Calculated properties

When Mg3Mn4O7 (Immm, #71) is calculated with r²SCAN+U and HSE06, the ν of the strongest IR band is 317 cm-1, the band strength A of the most intense IR absorption is 2174 km/mol, the IR intensity summed over all modes is 9201 km/mol and the maximum polar-mode LO frequency ωLO is 625 cm-1.

When NaNi(SO4)F·2H2O (P2_1/m, #11) is calculated with r²SCAN+U and HSE06, the ν of the strongest IR band is 3596 cm-1, the band strength A of the most intense IR absorption is 1724 km/mol, the IR intensity summed over all modes is 9769 km/mol and the maximum polar-mode LO frequency ωLO is 3634 cm-1.

When Mg3PdO2(BO3)2 (C2/m, #12) is calculated with r2SCAN, the ν of the strongest IR band is 1131 cm-1, the band strength A of the most intense IR absorption is 2386 km/mol, the IR intensity summed over all modes is 10112 km/mol and the maximum polar-mode LO frequency ωLO is 1483 cm-1.

We ran r2SCAN on SrGeOS2 (P2_12_12_1, #19) and found that its ν of the strongest IR band is 744 cm-1, its band strength A of the most intense IR absorption is 409 km/mol, its IR intensity summed over all modes is 2229 km/mol and its maximum polar-mode LO frequency ωLO is 834 cm-1.

When rhombohedral calcium uranate is calculated with r2SCAN, the ν of the strongest IR band is 299 cm-1, the band strength A of the most intense IR absorption is 3509 km/mol, the IR intensity summed over all modes is 6186 km/mol and the maximum polar-mode LO frequency ωLO is 757 cm-1.

We ran r²SCAN+rVV10 and r²SCAN on KLaGeS4 (P2_1, #4) and found that its ν of the strongest IR band is 227 cm-1, its band strength A of the most intense IR absorption is 327 km/mol, its IR intensity summed over all modes is 1948 km/mol and its maximum polar-mode LO frequency ωLO is 441 cm-1.

We ran r2SCAN on CaHfV2O8 (I-4m2, #119) and found that its ν of the strongest IR band is 775 cm-1, its band strength A of the most intense IR absorption is 6234 km/mol, its IR intensity summed over all modes is 12847 km/mol and its maximum polar-mode LO frequency ωLO is 981 cm-1.

We ran r2SCAN on MgSn2O5 (Cmcm) and found that its ν of the strongest IR band is 412 cm-1, its band strength A of the most intense IR absorption is 988 km/mol, its IR intensity summed over all modes is 5311 km/mol and its maximum polar-mode LO frequency ωLO is 766 cm-1.

We ran r2SCAN on potassium difluoroiodate (Pca2_1, #29) and found that its ν of the strongest IR band is 792 cm-1, its band strength A of the most intense IR absorption is 401 km/mol, its IR intensity summed over all modes is 1839 km/mol and its maximum polar-mode LO frequency ωLO is 858 cm-1.

We ran r²SCAN+rVV10 and HSE06 on Gd(NO3)(OH)2 (P2_1, #4) and found that its ν of the strongest IR band is 1522 cm-1, its band strength A of the most intense IR absorption is 1064 km/mol, its IR intensity summed over all modes is 5113 km/mol and its maximum polar-mode LO frequency ωLO is 3737 cm-1.

When Cu2HgI4 (P-42m) is calculated with r²SCAN+rVV10 and r²SCAN, the ν of the strongest IR band is 118 cm-1, the band strength A of the most intense IR absorption is 173 km/mol, the IR intensity summed over all modes is 380 km/mol and the maximum polar-mode LO frequency ωLO is 144 cm-1.

We ran r2SCAN on Sr3MoN4 (C2/c, #15) and found that its ν of the strongest IR band is 707 cm-1, its band strength A of the most intense IR absorption is 1207 km/mol, its IR intensity summed over all modes is 7386 km/mol and its maximum polar-mode LO frequency ωLO is 871 cm-1.